{"compound": "ordered GeSe₀.₅S₀.₅", "space_group": "P2₁/m", "method": "r2SCAN+rVV10", "E above hull [meV per atom]": 30, "E_coh [eV atom⁻¹]": 3.72, "ρ [g cm⁻³]": 4.76}
{"compound": "Tl₂CuMnCl₆", "space_group": "I4/m", "method": "HSE06", "calculated bandgap [eV]": 1.6}
{"compound": "Cs2NaMnF6", "space_group": "I4/mmm", "method": "r2SCAN+U and HSE06", "static dielectric constant": 7}
{"compound": "V₄O₅F₇", "space_group": "P2₁", "method": "HSE06", "maximum absolute local magnetic moment on V (atomic-sphere integration) [μ_B]": 0.77, "maximum absolute local magnetic moment on O (atomic-sphere integration) [μ_B]": 0.13}